Simulation summary

| formula | symmetry | measured | theory | result |
|---|---|---|---|---|
| Na4CuMo3O12 | P-1 | - | r2SCAN+U | largest spin moment within a sphere 0.73 μB |
| AlMnCe3S7 | P6_3, #173 | - | r2SCAN | largest spin moment within a sphere 4.21 μB; mean spin splitting in the top 1 eV of filled states 0.008 eV; mean spin splitting in the bottom 1 eV of empty states 0.004 eV; best other order less best altermagnet -0.2 meV per magnetic atom |
| Mn3S4 | P-1, #2 | - | r2SCAN | largest spin moment within a sphere 4.04 μB |
| AgPb2US5 | Cmc21 | - | r2SCAN+rVV10 | largest spin moment within a sphere 1.21 μB; best other order less best altermagnet -6.2 meV per magnetic atom |
| MnAgK2Cl5 | Cmc2_1, #36 | - | r2SCAN+U+rVV10 | largest spin moment within a sphere 4.40 μB; best other order less best altermagnet -12 meV per magnetic atom |
| Sn2NpK3Se6 | C2/m, #12 | - | r2SCAN+rVV10 | largest spin moment within a sphere 3.08 μB |
| PtPd9V2 | P4/mmm, #123 | - | r2SCAN | largest spin moment within a sphere 1.63 μB |
| FeBrCl2 | Imma, #74 | - | r2SCAN+U+rVV10 | largest spin moment within a sphere 3.91 μB |
| AlRhU | P-62m, #189 | ordered moment 0.94 μB (ZrNiAl type, for U, polarized neutron diffraction) | r2SCAN | largest spin moment within a sphere 2.04 μB |
| Y3La | R-3m, #166 | - | r2SCAN | largest spin moment within a sphere 0.29 μB |
| Rh3MnSr2As4 | P-4m2, #115 | - | r2SCAN | largest spin moment within a sphere 3.87 μB |
| Rh2MnMgC | P4/mmm, #123 | - | r2SCAN | largest spin moment within a sphere 3.05 μB |